First-principles data

r2SCAN predicts that RbIF₄ (C2/c, No. 15) has an energy above hull of 26 meV/atom, a cohesive energy of 2.94 eV/atom, a density of 4.01 g/cm³ and a formation energy with spin-orbit coupling of -2.017 eV/atom.
EAM (force field) gives TaTi3Co12 (Immm) (at 3 GPa) (remark: doubtful: it relaxed to a cell whose proportions differ from the given one's by over 8%) a volume of 12.4 Å³ per atom.
vdW-DF-cx predicts that Mn8In (I4/mmm) (remark: doubtful: it includes the strain energy of another functional's geometry) has a formation energy of 0.15 eV per atom.
rigid-ion Morse (force field) predicts that ordered Mg₀.₇₅Zn₀.₂₅O (P4/nmm, No. 129) has a volume of 9.4 Å³ per atom.
r²SCAN+rVV10 gives PbBi₆Te₁₀ (R3̄m, No. 166) a mean on site force constant (Pb) of 48 N/m, a mean on site force constant (Bi) of 71 N/m and a mean on site force constant (Te) of 67 N/m.
r2SCAN gives Y₆Ni₂Rh (Immm, No. 71) a permittivity at 633 nm (ε1) of -1.2 and a permittivity at 633 nm (ε2) of 21.
a dielectric-dependent hybrid with spin–orbit coupling gives the PbTiO₃/K₀.₅Ag₀.₅Ta₀.₅Nb₀.₅O₃ heterojunction, coherently strained to (001)-oriented SrTiO₃ a hole barrier from the first layer into the second of 0.719 eV, a computed first layer's gap of 2.410 eV and a computed second layer's gap of 2.999 eV.
HSE06 predicts that interstitial W in anatase TiO2 (I41/amd) has a transition level above valence band (+3/+2) of 3.28 eV and a transition level below conduction band (+3/+2) of 0.39 eV.